DFT results

monoclinic Rb4ThMo4O16 in C2/c by DFT-r2SCAN => formation enthalpy -2.49 eV/atom
tetragonal Cs3AuI2 in I4/mmm by DFT-HSE06 => single-crystal elastic constant C13 2.55 GPa, single-crystal elastic constant C33 19.36 GPa, single-crystal elastic constant C44 2.46 GPa, Poisson's ratio (Voigt–Reuss–Hill average) 0.285, longitudinal wave speed cL in a polycrystal 1.837 km/s, transverse elastic wave velocity in the polycrystal 1.007 km/s
cubic holmium in Fm-3m by DFT-r2SCAN => reflectivity for light of wavelength 450 nm 53 %, reflectivity for light of wavelength 550 nm 54 %, reflectivity for light of wavelength 633 nm 56 %, reflectivity for light of wavelength 650 nm 56 %
hexagonal Mg5Pd in P-62m by DFT-r2SCAN => Pd 4d partial density of states at the Fermi level per eV per Pd atom 0.12
trigonal Ca3Ga3Ge2SbO14 in P321 by DFT-PBEsol => net magnetic moment μ 0.00 μB/atom
monoclinic NaGaWO5 in C2/c by DFT-r2SCAN => 4s-projected electron count per Ga site in the occupied bands 0.4, Ga 4s-band center vs. VBM (occupied states) -5.77 eV, 4p-projected electron count per Ga site in the occupied bands 0.7, Ga 4p-band center vs. VBM (occupied states) -3.40 eV, 5d-projected electron count per W site in the occupied bands 3.0, W 5d-band center vs. VBM (occupied states) -4.21 eV
orthorhombic ordered Sn0.25Si0.25Ge0.5(010) surface in Imm2, H-capped slab of thickness 13.6 Å by TASK => surface EA 3.71 eV
LaPdPb in P-62m by DFT-r2SCAN => dNN(Pd–Pb) 2.90 Å, dNN(La–Pd) 3.17 Å
Ba(110) on LaScO3(100) (orthorhombic perovskite structure) by r²SCAN+rVV10 (remark: this method failed a lab check: a work of adhesion's change between two substrates) => ideal work of separation 0.880 J/m², Wad (capped at 2γ_metal) 0.798 J/m², wetting angle θ 0 °
triclinic In4Ga2Bi3 in P-1 by r²SCAN+rVV10 => elastic stiffness constant C11 47.8 GPa, elastic stiffness constant C12 32.1 GPa, elastic stiffness constant C13 38.2 GPa, elastic stiffness constant C22 44.3 GPa, elastic stiffness constant C23 35.6 GPa, elastic stiffness constant C33 57.5 GPa
CuSO4·5H2O in P-1 by vdW-DF-cx => net magnetic moment μ 0.05 μB/atom
defect chalcopyrite zinc gallium selenide in I-4 by DFT-HSE06 => largest eigenvalue of the κl tensor at 300 K (HSE06 + BTE) 10.99 W/m-K
Hf2SnS3Se3 in P3m1, -3% biaxial strain in the (0001) plane by DFT (LDA) => E(ε) − E(0) 20.45 meV atom⁻¹, direction-averaged in-plane stress σip (positive for tension) -5.178 GPa
tetragonal HfCoRh2 in P4/mmm by DFT-r2SCAN => absorption cross section per unit volume of a small sphere in water from 400 to 700 nm 7.8 μm²/μm³, absorption cross section per unit volume of a small sphere in water from 700 to 1350 nm 5.6 μm²/μm³
orthorhombic Al2Se2S in Imm2 by DFT-HSE06 => high-frequency dielectric constant 5.04, refr. index 2.25, birefringence δ 0.051, normal-incidence reflectivity from ε∞ 0.147, αel 16.3 Å³ per formula unit
orthorhombic potassium tetrabromomercurate in Pbam by r²SCAN+rVV10 => hole eff. mass (b direction) 0.87 m₀, m*h,a 2.6 m₀, c-axis hole mass mh,c 2.7 m₀
tetragonal Sc2RuAu in P4/mmm by DFT-r2SCAN => plasma frequency 5.54 eV, vF,rms 6.35 ×10⁵ m/s, electrical resistivity times electron MFP 11.3 ×10⁻¹⁶ Ω m², min. plasma freq. 4.65 eV, Drude plasma energy (maximum over directions) 6.98 eV, ρ × λ (best axis) 7.62 ×10⁻¹⁶ Ω m²
Ag2NiGaF8 in P2/m by r²SCAN+U => dNN(Ga–F) 1.88 Å, dNN(Ni–F) 1.97 Å, dNN(Ag–F) 2.21 Å
TaNO2F6 in C2/m, at 1 GPa by HSE06+D3 => calculated direct gap Eg,dir 6.108 eV
orthorhombic MgHg2Se3 in Imm2, electron trapped by its own lattice distortion by r²SCAN+rVV10 (remark: no self-trapped carrier was found) => E_trap 0.00 eV
orthorhombic Sc2FeCo2 in Immm by r²SCAN + spin-orbit coupling => orbital magnetic moment of scandium with spins along c -0.003 μ_B, orbital magnetic moment of cobalt with spins along c 0.054 μ_B, orbital moment μL of Sc for b-axis magnetisation -0.002 μ_B, orbital moment μL of Co for b-axis magnetisation 0.050 μ_B
rhombohedral TlCeIn2I6 in R3 by r²SCAN+U => net magnetic moment μ 0.10 μB/atom
Cs2EuF5 in C2/m by DFT-HSE06 => calculated energy gap 5.13 eV
orthorhombic CsUOsO6 in Imma by DFT-r2SCAN => dNN(Os–O) 1.88 Å, dNN(U–O) 2.07 Å, dNN(Cs–O) 3.34 Å
tetragonal Ir4NiCuGa2 in P4/mmm, Fe_{Ni}, substitution level 1/4 by PET-OMat-S (machine-learned potential) => energy of substitution -0.39 eV
MgFeAlCr3O8 in P1 by r²SCAN+U => E above hull 4 meV atom⁻¹, ρ 4.53 g/cm³
Ti4W6O25 in Cmcm by DFT-r2SCAN => calculated energy gap 0.15 eV
P63/mmc SrAgP(0001) on P63/mmc WSe2(0001) by r²SCAN+rVV10 => ideal work of separation 0.627 J/m², shortest nearest-neighbour distance across the interface 3.09 Å, dipole potential step across the interface -2.06 eV
tetragonal BaPr2In2O7 in P4_2/mnm by r²SCAN shifted to the HSE06 gap => index of refraction at 589 nm for light polarized perpendicular to the c-axis 2.05, refractive index along the c axis at 589 nm 2.07
TaNb2Fe in I4/mmm by DFT-r2SCAN => calculated energy gap 0.00 eV
tetragonal LuBi2O4I in P4/mmm by r²SCAN shifted to the HSE06 gap => calculated onset energy in excess of the band gap Eg 0.56 eV, direct optical absorption onset E_onset at 10 μm⁻¹ 3.60 eV, α_dir(589 nm) 0.00 per μm, photovoltaic efficiency limit of a 0.5 μm film from direct optical transitions 5.6 %
monoclinic CsCdInTe3 in C2/c by r²SCAN+rVV10 => Bader partial charge averaged over Cs sites 0.80 e, Bader partial charge averaged over Cd sites 0.59 e, Bader partial charge averaged over In sites 0.84 e, Bader partial charge averaged over Te sites -0.74 e